When CrIrSbO6 [P42nm] is calculated with r²SCAN+U, the Cr spin moment magnitude (with SOC) is 2.38 Bohr magnetons, the Ir spin moment magnitude (with SOC) is 0.38 Bohr magnetons and the net spin moment μS from a spin-orbit calculation is 2.07 μB per formula unit.
We ran r2SCAN on Nb2FeIn [P4/mmm] and found that its average on-site plus induced spin moment μs per Fe is 1.56 Bohr magnetons.
When full-Heusler Co2MnSb is calculated with r2SCAN, the rms vibrational amplitude of cobalt along a single axis at T = 0 K is 0.039 angstrom, the rms vibrational amplitude of manganese along a single axis at T = 0 K is 0.040 angstrom and the rms vibrational amplitude of antimony along a single axis at T = 0 K is 0.031 angstrom.
We ran r2SCAN on sodium yttrium carbonate [C2/c] and found that its E above hull is 8 meV per atom, its E_coh per atom is 6.02 eV/atom and its theoretical density is 3.15 g cm⁻³.
We ran r²SCAN+rVV10 on CaMnF6 [C2/m] (remark: doubtful: it includes the strain energy of another functional's geometry) and found that its formation enthalpy is -3.31 eV/atom.
We ran r2SCAN on Pd3AuZn4 [P4/mmm] and found that its rigidity modulus is 40.6 GPa, its Young's modulus E is 112 GPa, its Poisson's ratio is 0.38, its theoretical density is 11.2 g cm⁻³, its bulk modulus (K) is 152 GPa and its Ranganathan–Ostoja-Starzewski anisotropy index is 2.6.
We ran r²SCAN+rVV10 on P-3m1 SiTe2(0001) on Im-3m W(111), fit 3 and found that its interfacial work of separation is 2.66 J m⁻², its shortest interatomic distance across the interface is 2.53 angstrom and its ΔΦ (SiTe2 relative to W) is 1.01 eV.
When HfZr2Al [P4/mmm] is calculated with r2SCAN, the intraband plasma frequency is 4.61 eV, the root mean square (RMS) electron velocity on the Fermi surface is 4.26 ×10⁵ m/s, the resistivity–mean free path product (ρλ) is 10.7 ×10⁻¹⁶ Ω m², the minimum plasma frequency is 4.18 eV, the maximum Drude plasma frequency is 4.82 eV and the resistivity scaling figure of merit ρλ for the best axis is 9.17 ×10⁻¹⁶ Ω m².